Within r2SCAN+rVV10, BaSrVS4 (P21/m) is found to have a S_vib at 50 K of 33.6 J/(mol K), a S_vib at 100 K of 91.7 J/(mol K), a S_vib at 200 K of 181.3 J/(mol K), a S_vib at 298 K of 242.2 J/(mol K), a S_vib at 600 K of 359.1 J/(mol K) and a S_vib at 1000 K of 446.6 J/(mol K). HfVSe3Te (P3m1) (using the HfTaSe3Te cell parameters) was studied in PBEsol+DMFT, where its Sommerfeld coefficient γ equals 35.010 mJ/(mol K²). Within r2SCAN, SrVTeO6 (P-31c) is found to have a molar heat capacity at constant volume at 50 K of 29.7 J/(mol K), a molar heat capacity at constant volume at 100 K of 70.2 J/(mol K), a molar heat capacity at constant volume at 200 K of 131.4 J/(mol K), a molar heat capacity at constant volume at 298 K of 167.4 J/(mol K), a molar heat capacity at constant volume at 600 K of 206.1 J/(mol K) and a molar heat capacity at constant volume at 1000 K of 217.8 J/(mol K). a-Zr67Nb11B22 was studied in r2SCAN (remark: a learned potential made the glass), where its DOS at EF equals 0.85 per eV per atom and its bare band specific-heat coefficient γb equals 2.4 ×10⁻⁴ k_B/K per atom. Ba4Zn2Ga (R-3m) was studied in r2SCAN, where its E_hull equals 65 meV per atom, its atomization energy per atom equals 2.19 eV per atom, its density of states at the Fermi energy equals 0.80 per eV per atom, its bare Sommerfeld coefficient equals 13.09 mJ/(mol K²) and its theoretical density equals 4.55 g/cc. TaVGaC (P63mc) was studied in r2SCAN, where its E_hull equals 20 meV per atom, its atomization energy per atom equals 6.33 eV per atom, its density of states at the Fermi energy equals 0.45 per eV per atom, its bare Sommerfeld coefficient equals 4.20 mJ/(mol K²), its theoretical density equals 9.98 g/cc and its formation energy per atom including spin-orbit coupling equals -0.565 eV per atom. Within PBEsol, CuAu-ordered CuAlS2 is found to have a frequency of the lowest Γ-point optical mode (negative values denote imaginary frequencies) of 99.57 1/cm, a mean coefficient of linear thermal expansion at T = 300 K of 5.870 ppm/°C, a heat-capacity-weighted average of the mode Grüneisen parameters at 300 K of 0.812, a heat capacity at constant pressure (300 K) of 86.92 J/(mol K) and a third-law entropy at 298.15 K of 106.68 J/(mol K). TlAg5Te4 (Immm) was studied in r2SCAN+rVV10, where its E_hull equals 81 meV per atom, its atomization energy per atom equals 2.87 eV per atom, its density of states at the Fermi energy equals 0.34 per eV per atom, its bare Sommerfeld coefficient equals 7.9 mJ/(mol K²), its theoretical density equals 7.63 g/cc and its formation energy per atom including spin-orbit coupling equals -0.041 eV per atom. Within r2SCAN, Zr4CSb2P (P-3m1) is found to have an E_hull of 75 meV per atom, an atomization energy per atom of 5.89 eV per atom, a density of states at the Fermi energy of 0.54 per eV per atom, a bare Sommerfeld coefficient of 10.16 mJ/(mol K²), a theoretical density of 6.88 g/cc and a formation energy per atom including spin-orbit coupling of -1.030 eV per atom. Experimentally, Zn2TiO4 (Fd-3m) has a heat capacity of 137.3 J/(mol K) (298.15 K). ordered inverse spinel Zn2TiO4 was studied in r2SCAN, quasi-harmonic to first order, at constant pressure, with the electrons' part, if any, where its CP (r²SCAN, T = 300 K) equals 139.3 J/(mol K). Within r2SCAN, BaCuZn (C2/m) is found to have an E_hull of 48 meV per atom, an atomization energy per atom of 2.57 eV per atom, a density of states at the Fermi energy of 0.60 per eV per atom, a bare Sommerfeld coefficient of 4.26 mJ/(mol K²) and a theoretical density of 5.87 g/cc. An isolated sheet of NbTi2Sn2S10 (C2/m) (1 monolayer) was studied in PBEsol+DMFT, where its Sommerfeld coefficient γ equals 6.30 mJ/(mol K²). Within r2SCAN, harmonic, at constant volume, Nb3P (I-4) is found to have a lattice specific heat at 298 K in the harmonic approximation (r2SCAN) of 90.8 J/(mol K). Within r2SCAN, AuIr5S8 (F-43m) is found to have a molar heat capacity at constant volume at 50 K of 78 J/(mol K), a molar heat capacity at constant volume at 100 K of 167 J/(mol K), a molar heat capacity at constant volume at 200 K of 272 J/(mol K), a molar heat capacity at constant volume at 298 K of 309 J/(mol K), a molar heat capacity at constant volume at 600 K of 339 J/(mol K) and a molar heat capacity at constant volume at 1000 K of 346 J/(mol K). Within PET-OMAD-S (machine-learned potential), ScCuSe2 (C2/m) is found to have a frequency of the lowest Γ-point optical mode (negative values denote imaginary frequencies) of 70.97 1/cm, a mean coefficient of linear thermal expansion at T = 300 K of 13.15 ppm/°C, a heat-capacity-weighted average of the mode Grüneisen parameters at 300 K of 1.176, a heat capacity at constant pressure (300 K) of 96.12 J/(mol K) and a third-law entropy at 298.15 K of 142.04 J/(mol K). Within r2SCAN, NbCoSn (F-43m) is found to have a frequency of the lowest Γ-point optical mode (negative values denote imaginary frequencies) of 210.5 1/cm, a mean coefficient of linear thermal expansion at T = 300 K of 6.961 ppm/°C, a heat-capacity-weighted average of the mode Grüneisen parameters at 300 K of 1.609, a heat capacity at constant pressure (300 K) of 69.81 J/(mol K) and a third-law entropy at 298.15 K of 87.00 J/(mol K).